Ba3PI2 (space group C2/m) | r2SCAN+rVV10 | worst-axis ρ_0λ: 42.7 ×10⁻¹⁶ Ω m²
ScZr2N2 (space group R-3m), (01-15) surface | r²SCAN (remark: on (01−15), nearest to Zr) | activation barrier E_a for NH3(ads) dissociation calculated with the r2SCAN functional: 0.55 eV | DFT-r2SCAN transition-state energy for bond cleavage in NH3: -0.258 eV | r²SCAN co-adsorption energy of adjacent NH3 fragments: -3.32 eV
L12 PdCu3 (space group Pm-3m), Sb substituting for Pd, 1 in 8 | PBEsol | ΔE_sub: 0.39 eV
Sc8CN3 (space group R-3m), (01-15)-oriented surface, outermost layer 2 Sc, subsurface 2 N | r²SCAN | work function: 3.30 eV